Q: What does r²SCAN+D4 give for Bi2YLi3S6 [P-3m1]?
A: The E_f is -1.29 eV atom⁻¹.